HSE06 predicts that MgOs2O6 in P42/mnm has a maximum magnetic moment on an individual atom of 1.25 Bohr magnetons, a magnetisation μ_0M of 0.00 T and a magnetic energy difference ΔE = E_other − E_FM (lowest-energy other order) of -339 meV per magnetic atom.